* BaAl<sub>2</sub>Ga<sub>2</sub>O<sub>7</sub> (P6<sub>3</sub>/m, no. 176), at 4.5 GPa: r2SCAN+rVV10+SOC directional harmonic mean hole mass ⟨1/m<sub>h</sub>*⟩⁻¹ 2.180 m₀
* C<sub>17</sub>H<sub>16</sub>N<sub>2</sub>S<sub>3</sub> (P-1, no. 2): r2SCAN+rVV10 minimum C–H interatomic distance 1.08 Å, minimum C–N interatomic distance 1.36 Å, NN C–C separation 1.37 Å, minimum C–S interatomic distance 1.67 Å
* P-3m1 CaCd2P2(0001) on R-3c Al2O3(0001): r2SCAN+rVV10 interface separation energy 1.24 J m⁻², shortest nearest-neighbor distance across the interface 2.30 Å, interface dipole barrier -0.862 eV
* Ca<sub>5</sub>Bi<sub>3</sub>F (I4/mcm, no. 140): r2SCAN+rVV10 linear pressure coefficient of E<sub>g</sub> 20.4 meV/GPa, calculated change in band gap per unit volumetric strain -0.83 eV, calculated V(∂E<sub>g</sub>^dir/∂V) -0.83 eV, bulk modulus (K) 40.7 GPa
* Li<sub>2</sub>Ce<sub>2</sub>Ge<sub>3</sub> (Cmcm, no. 63): r²SCAN worst-axis ρ<sub>0λ</sub> 146 ×10⁻¹⁶ Ω m²
* FeNi<sub>2</sub> (C2/m, no. 12), (001)-oriented surface, a half layer of Ni termination above Fe: r²SCAN surface energy per unit area 2.69 J m⁻²
* CaLa<sub>2</sub>Co<sub>4</sub>Ga<sub>2</sub> (C2/m, no. 12): r²SCAN elastic modulus c<sub>44</sub> 43.7 GPa, elastic modulus c<sub>55</sub> 14.7 GPa, elastic modulus c<sub>66</sub> 12.4 GPa, elastic modulus c<sub>15</sub> 2.0 GPa, elastic modulus c<sub>25</sub> -5.1 GPa, elastic modulus c<sub>35</sub> 8.2 GPa
* Yb(111) (Fm-3m) on top of YOF(0001) (R-3m): r2SCAN+rVV10 (remark: this method failed a lab check: work of separation) interface separation energy 0.932 J m⁻²